| crystal | space group | theory | remark | net moment [μB/formula unit] |
|---|---|---|---|---|
| HgPd | Cmcm | r2SCAN meta-GGA | - | 0.00 |
| InZr2Mg | I4/mmm | r2SCAN meta-GGA | - | 0.00 |
| Sc3ZrIn2N2 | P3m1 | r2SCAN meta-GGA | - | 0.00 |
| spinel Fe2MnO4 | Fd-3m | GGA-PBE | - | 5.00 |
| VKF2Cl2 | P4/mmm | r2SCAN meta-GGA | another spin order may be lower | 2.00 |
| Mn2NiPdAl4 | Pmmm | GGA-PBEsol | another spin order may be lower | 3.99 |
| GaRuCrV | F-43m | rev-vdW-DF2 | doubtful | 1.88 |
| SnCoRh2 | I4/mmm | MS1 | - | 2.15 |
| Cu2Co | I4/mmm | r2SCAN meta-GGA | another spin order may be lower | 1.71 |
| HfOF2 | P4/mmm | r2SCAN meta-GGA | - | 0.00 |
| Pt4Ru3Fe | I4/mmm | r2SCAN meta-GGA | not the ground state | 6.57 |
| ZnAgBS3 | C222_1 | r²SCANh | - | 0.00 |